Computed values

## Th6Ni5Bi5Sb3 (R3m)
r2SCAN results
cell volume (hexagonal axes, 57 atoms): 1650 Å³
volume per atom: 28.94 Å³

## ZrPtGa (Pnma)
r2SCAN results
cell volume (Z = 4): 211.1 Å³
volume per atom: 17.59 Å³

## YPdCdGe2 (I-4m2)
MACE-MPA-0 (machine-learned potential) results
unit cell volume: 197.8 Å³
number of formula units Z: 2

## Cs2AgBiCl6 double perovskite (Fm-3m)
MACE-MPA-0 (machine-learned potential) results
volume of the unit cell: 1333 Å³
number of formula units Z: 4